First-principles data

1. monoclinic NbS2Cl2 (C2/m): r2SCANh theoretical smallest direct gap 2.42 eV
2. Cs2NaNbI6 (Fm-3m): HSE06 theoretical smallest direct gap 1.57 eV
3. orthorhombic SiNF (Pmn21): GW (G0W0 from r2SCAN) theoretical smallest direct gap 8.48 eV, QP renormalization factor Z_VBM 0.82, Z_CBM 0.86
4. TlAgCoCl4 (I-4): HSE06 theoretical smallest direct gap 3.87 eV, theoretical E_g^SOC 3.70 eV
5. hexagonal scandium orthoaluminate (P63cm): r2SCANh theoretical smallest direct gap 6.26 eV, density ρ 3.92 g/cm3, energy above the convex hull of competing phases 13 meV per atom [experiment: ScAlO3 (perovskite, Pnma): density 4.28 g/cm³]
6. orthorhombic BeHg2Te3 (Cmc21): HSE06 theoretical smallest direct gap 1.22 eV
7. rhombohedral RaAsH (R3m): HSE06 theoretical smallest direct gap 1.90 eV, theoretical E_g^SOC 1.35 eV, theoretical direct band gap with SOC 1.69 eV
8. hexagonal AuAgY2S4 (P-6m2): GW (G0W0 from r2SCAN) theoretical smallest direct gap 3.59 eV, QP renormalization factor Z_VBM 0.77, Z_CBM 0.80, theoretical E_g^SOC 3.20 eV, theoretical direct band gap with SOC 3.47 eV
9. trigonal Cu2SrS2 (P-3m1): HSE06 theoretical smallest direct gap 2.17 eV, theoretical E_g^SOC 2.16 eV, density ρ 4.90 g/cm3, energy above the convex hull of competing phases 13 meV per atom
10. monoclinic MnBr2·2H2O (C2/m): r2SCAN+U+rVV10 theoretical smallest direct gap 4.29 eV
11. Nd2ScRhO6 (P21/c): HSE06 (remark: 4f levels left out) theoretical smallest direct gap 3.68 eV
12. scheelite-type barium tungsten oxide: HSE06 theoretical smallest direct gap 6.38 eV, theoretical E_g^SOC 6.27 eV